Simulation summary

Compound	Space group	Theory	Remark	Result
monoclinic intermetallic CoNi4	C2/m	DFT-r2SCAN	-	unit cell volume (Z = 2) 105.5 Å³
orthorhombic Hg1 S1 Se1 Zn1	Pmm2	r²SCAN+D4	-	unit cell volume (4 atoms) 95.94 Å³; volume per atom 23.99 Å³
Nb5WMn4	P4/mmm	MACE-MPA-0 (machine-learned potential)	-	unit cell volume (Z = 1) 150.5 Å³
α-lithium iridate	-	DFT-r2SCAN	-	unit cell volume (24 atoms) 214.3 Å³
HfVMo	Imma	DFT-r2SCAN	-	unit cell volume 203.6 Å³; number of atoms in the cell 12
triclinic H2 Mg1 O5 W1	P-1	DFT-PBE	-	unit cell volume (18 atoms) 222.7 Å³; volume per atom 12.37 Å³
tetragonal intermetallic BaAgSn	P4/nmm	r²SCAN+SOC	-	unit cell volume (Z = 2) 190.3 Å³; volume per atom 31.72 Å³
rhombohedral Ge1 S1 Se1 Sn1	R3m	DFT-PBEsol	doubtful: it relaxed to a cell whose proportions differ from the given one's by over 8%	unit cell volume (hexagonal axes) 272.8 Å³; number of formula units Z 3
monoclinic La6 Se1 Sn2 Te3	C2/m	r²SCAN+rVV10	-	unit cell volume 806.6 Å³; number of formula units Z 2
rhombohedral As1 Br1 Ga2	R3m	DFT (LDA)	-	unit cell volume (hexagonal axes) 312.9 Å³; number of atoms in the cell 12; volume per atom 26.07 Å³
monoclinic Cl1 F3 H2 Na6	Cm	SevenNet-0 (machine-learned potential)	-	unit cell volume 364.6 Å³; number of atoms in the cell 24; volume per atom 15.19 Å³
TiNb3C4	Pm-3m	SevenNet-0 (machine-learned potential)	-	unit cell volume (8 atoms) 89.36 Å³
tetragonal Al2 Cu1 Ir2 Mn1 Zr2	P-4m2	HSE03	-	unit cell volume 121.7 Å³; number of atoms in the cell 8
tetragonal Eu1 N1 O2 Ta1	P4/mbm	DFT-r2SCAN	-	unit cell volume (10 atoms) 127.5 Å³; volume per atom 12.75 Å³
RhPt4	I4/m	DFT-r2SCAN	-	unit cell volume (Z = 2) 150.6 Å³
tetragonal La2ZrO2 (lanthanum zirconium oxide)	I4/mmm	DFT-HSE06	-	unit cell volume (Z = 2) 262.1 Å³